Computed values

RbPt2Se3 (R-3m)
functional: r2SCAN+rVV10 shifted to the HSE06 gap
refractive index at 589 nm (E ⊥ c): 4.38
n (E ∥ c, λ = 589 nm): 2.65

C16H17NO (P2_1)
functional: r2SCAN+rVV10 shifted to the HSE06 gap
refractive index at 589 nm in a direction 19° from the a axis: 1.72
refractive index n for 589 nm light polarised at 41° to the c axis: 1.79
refractive index at 589 nm for light polarized along b: 1.81

Sr6BiSb2P (P2_1/c)
functional: r2SCAN+rVV10 shifted to the HSE06 gap
refractive index at 589 nm in a direction 8° from the a axis: 3.43
refractive index at 589 nm for light polarized along b: 3.60
refractive index approximately perpendicular to (001) at a wavelength of 589 nm: 3.79

KCeCoF6 (P-31c)
functional: r2SCAN+U shifted to the HSE06 gap
refractive index at 589 nm (E ⊥ c): 1.45
n (E ∥ c, λ = 589 nm): 1.41

InSbS3 (C2/m)
functional: r2SCAN+rVV10 shifted to the HSE06 gap
refractive index at 589 nm in a direction 39° from the a axis: 3.12
refractive index at 589 nm for light polarized along b: 3.61
refractive index n for 589 nm light polarised at 36° to the c axis: 3.83

KGe2VCl8 (P-1)
functional: r2SCAN+U+rVV10 shifted to the HSE06 gap
refractive index n for 589 nm light polarised at 31° to the c axis: 1.96
refractive index n for 589 nm light polarised at 60° to the c axis: 2.02
refractive index at 589 nm in a direction 29° from the a axis: 2.13

ThSnTe3 (P2_1/m)
functional: r2SCAN+rVV10 shifted to the HSE06 gap
refractive index n for 589 nm light polarised at 10° to the c axis: 4.77
refractive index at 589 nm for light polarized along b: 4.88
refractive index at 589 nm in a direction 10° from the a axis: 5.10

Ca2FeTeO6 (P-1)
functional: r2SCAN+U shifted to the HSE06 gap
refractive index n for 589 nm light polarised at 22° to the c axis: 2.00
RI (λ = 589 nm, close to the ac-plane normal): 2.02
refractive index at 589 nm in a direction 21° from the a axis: 2.04

MnVCl4 (Imma)
functional: r2SCAN+U shifted to the HSE06 gap
refractive index along the a axis at 589 nm: 1.85
refractive index at 589 nm for light polarized along b: 1.84
n (E ∥ c, λ = 589 nm): 1.85

BaCrThN4 (P2_1/m)
functional: r2SCAN shifted to the HSE06 gap
refractive index approximately perpendicular to (001) at a wavelength of 589 nm: 2.57
refractive index at 589 nm for light polarized along b: 2.63
refractive index at 589 nm in a direction 6° from the a axis: 2.82